Task: estimate the r2SCAN with spin–orbit coupling result for electrons in In3GaO6 (R-3).
Answer: thermopower S with 1e+18 carriers/cm³ at 300 K -296 uV/K, thermopower S with 1e+19 carriers/cm³ at 300 K -123 uV/K and thermopower S with 1e+20 carriers/cm³ at 300 K -32 uV/K

Q: What does r2SCAN with spin–orbit coupling give for p-type carriers in tetragonal Rb₂KInF₆ (remark: The holes are so heavy that they may hop rather than move in bands, which the calculation assumes)?
A: The thermopower S with 1e+18 carriers/cm³ at 300 K is 832 uV/K, the thermopower S with 1e+19 carriers/cm³ at 300 K is 634 uV/K, the thermopower S with 1e+20 carriers/cm³ at 300 K is 435 uV/K and the thermopower S with 1e+21 carriers/cm³ at 300 K is 236 uV/K.

Task: estimate the r2SCAN with spin–orbit coupling result for electrons in La2Ti2O7 (P21).
Answer: thermopower S with 1e+18 carriers/cm³ at 300 K -580 uV/K, thermopower S with 1e+19 carriers/cm³ at 300 K -383 uV/K, thermopower S with 1e+20 carriers/cm³ at 300 K -194 uV/K and thermopower S with 1e+21 carriers/cm³ at 300 K -76 uV/K

Task: estimate the HSE06 with spin–orbit coupling result for conduction electrons in parakeldyshite (Na₂ZrSi₂O₇).
Answer: thermopower S with 1e+18 carriers/cm³ at 300 K -428 uV/K, thermopower S with 1e+19 carriers/cm³ at 300 K -237 uV/K and thermopower S with 1e+20 carriers/cm³ at 300 K -80 uV/K